{"formula": "Li2IrReO6", "sg": "R-3", "xc": "PET-OMat-S (machine-learned potential)", "unit cell volume (hexagonal axes) [Å³]": 305.4, "number of formula units Z": 3, "volume per atom [Å³]": 10.18}
{"formula": "Sc₂Ni₃Ru", "sg": "P6₃/mmc, no. 194", "xc": "r2SCAN", "unit cell volume [Å³]": 169.0, "number of atoms in the cell": 12}
{"formula": "TbN", "sg": "Fm3̄m, no. 225", "xc": "B3LYP", "unit cell volume (8 atoms) [Å³]": 122.7, "volume per atom [Å³]": 15.34}
{"formula": "Ti3Co2Ge2Si", "sg": "Cmcm", "xc": "PBE", "unit cell volume (32 atoms) [Å³]": 458.2}
{"formula": "Cu2O", "sg": "Pn-3m", "xc": "PBE+D3", "unit cell volume (Z = 2) [Å³]": 77.38}
{"formula": "RuTa₃O₈", "sg": "Cmmm, no. 65", "xc": "PBE", "unit cell volume (24 atoms) [Å³]": 282.8}
{"formula": "CaYPd4Si2P2", "sg": "P4mm", "xc": "SG4", "unit cell volume [Å³]": 163.4, "number of formula units Z": 1}
{"formula": "K₂LaRuO₆", "sg": "Fm3̄m, no. 225", "xc": "WC", "unit cell volume [Å³]": 607.0, "number of atoms in the cell": 40, "volume per atom [Å³]": 15.17}
{"formula": "C11H8Br2N4", "sg": "Cc", "xc": "r2SCAN+rVV10", "unit cell volume [Å³]": 1131, "number of formula units Z": 4}
{"formula": "InAlTeS2", "sg": "Cm", "xc": "r2SCAN+D3(BJ)", "unit cell volume [Å³]": 526.9, "number of atoms in the cell": 20}
{"formula": "Y₁₅MoAu₁₆", "sg": "Fm3̄m, no. 225", "xc": "r2SCAN", "unit cell volume [Å³]": 2911, "number of atoms in the cell": 128}
{"formula": "YAuSi", "sg": "P6̄m2, no. 187", "xc": "PBEsol", "unit cell volume [Å³]": 59.21, "number of atoms in the cell": 3}